Computed values

formula, space group, system, functional, remark, result
Na3OCl, Pm-3m, Mg on Na's site, HSE06, further charges may be stable, (+1/0) charge transition level above the VBM 3.56 eV; (+1/0) charge transition level below the CBM 0.03 eV
inverse spinel MgGa2O4, Imma, "gallium-site zinc, crystallographic site 4e, x/a = 0, y/b = 0.25, z/c = 0.63", r²SCAN with HSE06 band edges, further charges may be stable, (0/-1) charge transition level above the VBM 1.53 eV; (0/-1) charge transition level below the CBM 3.02 eV
pectolite (NaCa2Si3O8(OH)), -, "calcium-site lithium, lattice site 2i, frac. coords [0.36, 0.42, 0.15]", HSE06, further charges may be stable, (0/-1) charge transition level above the VBM 1.13 eV; (0/-1) charge transition level below the CBM 5.63 eV
BaCuScS3, Cmcm, antisite barium on the copper sublattice, r²SCAN with HSE06 band edges, -, (+1/0) charge transition level above the VBM 1.74 eV; (+1/0) charge transition level below the CBM 0.03 eV
Pb2B2O5, P1, "N on O's site, site 1a at 0.3 0.27 0.84", HSE06, -, (+2/+1) charge transition level above the VBM 0.45 eV; (+2/+1) charge transition level below the CBM 3.32 eV; (+1/0) charge transition level above the VBM 1.35 eV; (+1/0) charge transition level below the CBM 2.41 eV; (0/-1) charge transition level above the VBM 1.64 eV; (0/-1) charge transition level below the CBM 2.12 eV
Ba2P2S6, P2_1/c, "sulfur-site bromine, crystallographic site 4e, x/a = 0.31, y/b = 0.53, z/c = 0.25", HSE06, further charges may be stable, (+1/-1) charge transition level above the VBM 2.16 eV; (+1/-1) charge transition level below the CBM 2.14 eV
hexagonal La2O3, -, hydrogen–hydrogen defect pair (H_i–H_i), HSE06, -, (+2/0) charge transition level above the VBM 3.18 eV; (+2/0) charge transition level below the CBM 2.12 eV; (0/-2) charge transition level above the VBM 3.65 eV; (0/-2) charge transition level below the CBM 1.66 eV
MgSiAsP, I2_12_12_1, hydrogen interstitial defect, r²SCAN with HSE06 band edges, -, (+1/-1) charge transition level above the VBM 1.33 eV; (+1/-1) charge transition level below the CBM 0.56 eV
Zn2MoO4(TeO3), P21, Te vacancy, r²SCAN with HSE06 band edges, further charges may be stable, (-2/-3) charge transition level above the VBM 3.36 eV; (-2/-3) charge transition level below the CBM 1.44 eV; (-3/-4) charge transition level above the VBM 3.38 eV; (-3/-4) charge transition level below the CBM 1.42 eV
GaAl3N4, Pm, "aluminum-site silicon, 1b site (1.0, 0.5, 0.5)", HSE06, -, (+1/0) charge transition level above the VBM 4.88 eV; (+1/0) charge transition level below the CBM 0.05 eV
Pb2ZrTiO6, I4mm, "oxygen vacancy, 2a position with (x, y, z) = (0, 0, 0.45)", r²SCAN with HSE06 band edges, further charges may be stable, (+2/0) charge transition level above the VBM 2.86 eV; (+2/0) charge transition level below the CBM 0.54 eV
monoclinic ZrO2, P2_1/c, niobium–strontium defect pair (Nb_Zr–Sr_Zr), r²SCAN, the host may rearrange around Nb_Zr–Sr_Zr(+2); a lower state of Nb_Zr–Sr_Zr(+2) may be missing; the host may rearrange around Nb_Zr–Sr_Zr(+1), (+2/+1) charge transition level above the VBM -0.05 eV
Sc2(SeO3)3, P63/m, "F on O's site, site 12i at 0.17 0.75 0.58", HSE06, -, (+1/0) charge transition level above the VBM 2.78 eV; (+1/0) charge transition level below the CBM 2.93 eV; (0/-1) charge transition level above the VBM 3.66 eV; (0/-1) charge transition level below the CBM 2.05 eV
4H-SiC, P63mc, B on C's site next to B on C's site, HSE06, B_C–B_C(+4) may not be converged; at or just beyond a band edge in HSE06, (+4/+1) charge transition level above the VBM -0.05 eV; (+4/+1) charge transition level below the CBM 3.19 eV
ScGa7N8, Cm, scandium-site europium, HSE06, -, (+1/0) charge transition level above the VBM 0.01 eV; (+1/0) charge transition level below the CBM 3.38 eV
In2GeSe, I-42d, indium-site magnesium, r²SCAN+rVV10 with HSE06 band edges, -, (0/-1) charge transition level above the VBM 0.15 eV; (0/-1) charge transition level below the CBM 0.33 eV
beta-Si3N4, -, phosphorus–oxygen defect pair (P_Si–O_i), PBE0, -, (+1/0) charge transition level above the VBM 1.73 eV; (0/-1) charge transition level above the VBM 2.03 eV
ZnBeTe2, Pmn2_1, "tellurium-site nitrogen, 2a position with (x, y, z) = (0, 0.43, 0.86)", HSE06, -, (0/-1) charge transition level above the VBM 0.06 eV; (0/-1) charge transition level below the CBM 2.51 eV
TaI2Cl2, Immm, hydrogen interstitial defect, HSE06, -, (+1/0) charge transition level above the VBM 1.16 eV; (+1/0) charge transition level below the CBM 0.84 eV
MgCdTeSe, R3m, N on Se's site, r²SCAN+rVV10 with HSE06 band edges, -, (0/-1) charge transition level above the VBM 0.11 eV; (0/-1) charge transition level below the CBM 1.72 eV
zinc-blende GaP, F-43m, S on P's site next to a vacancy of Ga, HSE06, at or just beyond a band edge in HSE06, (+1/0) charge transition level above the VBM -0.04 eV; (+1/0) charge transition level below the CBM 2.28 eV
AlSiP3, Pnma, interstitial H, DD-RSH-CAM, -, (+1/-1) charge transition level above the VBM 0.67 eV; (+1/-1) charge transition level below the CBM 0.12 eV
Al4SnO7, Pmn21, "V on Al's site, site 4b at 0.24 0.67 0.01", HSE06, -, (-1/-2) charge transition level above the VBM 4.36 eV; (-1/-2) charge transition level below the CBM 0.31 eV
Ge4Se9, Pca2_1, "selenium-site fluorine, 4a position with (x, y, z) = (0.15, 0.34, 0.48)", r²SCAN+rVV10 with HSE06 band edges, -, (+1/0) charge transition level above the VBM 0.97 eV; (+1/0) charge transition level below the CBM 1.30 eV; (0/-1) charge transition level above the VBM 1.04 eV; (0/-1) charge transition level below the CBM 1.23 eV